DFT results

According to r2SCAN+rVV10, cubic NdSe(100)/triclinic HfZrO4(101) [baddeleyite (-101)] (remark: this method failed a lab check: work of separation) has an ideal work of separation of 1.14 J m-2.

At the r2SCAN+rVV10 level, cubic TbHg(100)/orthorhombic Rb2Se3(010) (remark: this method failed a lab check: work of separation) shows an ideal work of separation of 0.79 J m-2.

According to r2SCAN+rVV10, C2/c Pd5B2(100) on P-4m2 Ga2AsP(100) [zincblende (110)] (remark: this method failed a lab check: work of separation) has an ideal work of separation of 1.85 J m-2.

According to r2SCAN+rVV10, TaN(10-11) (P-62m)/monoclinic ZrSe3(001) (remark: this method failed a lab check: work of separation) has an ideal work of separation of 1.20 J m-2.

According to r2SCAN+rVV10, I4/mmm SrGa4(112) on P4/mbm Mo3B2(100) has an ideal work of separation of 3.35 J m-2, a shortest film–substrate distance of 2.38 Å and a work function difference (SrGa4 minus Mo3B2) of -0.715 eV.

At the r2SCAN+rVV10 level, tetragonal Ta3B2(100)/rhombohedral PdCoO2(01-12) shows an ideal work of separation of 4.02 J m-2, a shortest film–substrate distance of 2.03 Å and a work function difference (Ta3B2 minus PdCoO2) of -0.80 eV.

According to r2SCAN+rVV10, a film of Mo(110) on KCl(001) (remark: this method failed a lab check: a work of adhesion's change between two substrates) has an ideal work of separation of 0.45 J m-2, an adhesion energy Wad (capped at twice the metal's surface energy) of 0.45 J m-2 and a contact angle θ of 150 degrees.

At the r2SCAN+rVV10 level, orthorhombic PtSi(011)/α-Al(100) shows an ideal work of separation of 2.07 J m-2, a shortest film–substrate distance of 2.39 Å and a work function difference (PtSi minus Al) of 0.70 eV.

According to r2SCAN+rVV10, a film of Ag(111) on WSi2(001) has an ideal work of separation of 2.18 J m-2, an adhesion energy Wad (capped at twice the metal's surface energy) of 2.18 J m-2, a contact angle θ of 41 degrees and a separation between the metal and substrate slabs of 2.18 Å.

According to r2SCAN+rVV10, NaCl-type ErAs(100)/rhombohedral CaCN2(01-12) (remark: this method failed a lab check: work of separation) has an ideal work of separation of 0.68 J m-2.

At the r2SCAN+rVV10 level, fcc Pt(111)/tetragonal KInTe2(110) (remark: this method failed a lab check: work of separation) shows an ideal work of separation of 0.722 J m-2.

At the r2SCAN+rVV10 level, a film of Y(0001) on YB2(10−11) shows an ideal work of separation of 2.60 J m-2, an adhesion energy Wad (capped at twice the metal's surface energy) of 2.42 J m-2, a contact angle θ of 0 degrees and a separation between the metal and substrate slabs of 2.25 Å.

At the r2SCAN+rVV10 level, cubic TiW(111) [bcc (111)]/face-centered cubic Ag(111) shows an ideal work of separation of 2.71 J m-2, a shortest film–substrate distance of 2.68 Å and a work function difference (TiW minus Ag) of -1.23 eV.

According to r2SCAN+rVV10, R-3m Bi2GeTe4(0001) on P21/c As2S3(010) has an ideal work of separation of 0.26 J m-2, a shortest film–substrate distance of 3.38 Å and a dipole-induced potential shift at the interface of -0.10 eV.

According to r2SCAN+rVV10, cubic ZrOS(110)/cubic Si(110) has an ideal work of separation of 1.61 J m-2, a shortest film–substrate distance of 2.26 Å and a dipole-induced potential shift at the interface of -0.142 eV.

According to r2SCAN+rVV10, Im-3m W(110) on Fddd TiSi2(010) has an ideal work of separation of 4.37 J m-2, a shortest film–substrate distance of 2.42 Å and a work function difference (W minus TiSi2) of 0.46 eV.

At the r2SCAN+rVV10 level, orthorhombic Bi2SiO5(110)/perovskite YScO3(100) shows an ideal work of separation of 1.46 J m-2, a shortest film–substrate distance of 2.08 Å and a dipole-induced potential shift at the interface of -0.68 eV.

According to r2SCAN+rVV10, Pm-3n V3Si(110) on Im-3m Ta(110) has an ideal work of separation of 5.17 J m-2, a shortest film–substrate distance of 2.56 Å and a work function difference (V3Si minus Ta) of -1.08 eV.

At the r2SCAN+rVV10 level, rhombohedral NiS(02-21)/perovskite CaSnO3(010) (remark: this method failed a lab check: work of separation) shows an ideal work of separation of 0.990 J m-2.

According to r2SCAN+rVV10, Fm-3m TiC(100) on P4/nmm LaOBr(001) (remark: this method failed a lab check: work of separation) has an ideal work of separation of 0.36 J m-2.

At the r2SCAN+rVV10 level, pyrochlore La2Zr2O7(110)/tetragonal HgCdTe2(112) [zincblende (110)] shows an ideal work of separation of 0.384 J m-2, a shortest film–substrate distance of 2.14 Å and a dipole-induced potential shift at the interface of -0.479 eV.

According to r2SCAN+rVV10, a film of Ir(001) on rutile-type TiO2(100) (remark: this method failed a lab check: a work of adhesion's change between two substrates) has an ideal work of separation of 1.31 J m-2, an adhesion energy Wad (capped at twice the metal's surface energy) of 1.31 J m-2 and a contact angle θ of 129 degrees.

At the r2SCAN+rVV10 level, L21 Co2MnSn(110)/orthorhombic Sc2Te3(001) (remark: this method failed a lab check: work of separation) shows an ideal work of separation of 1.81 J m-2.

According to r2SCAN+rVV10, I-4 ZnAl2Te4(100) on Pca21 PtGeSe(010) has an ideal work of separation of 0.47 J m-2, a shortest film–substrate distance of 2.65 Å and a dipole-induced potential shift at the interface of 0.06 eV.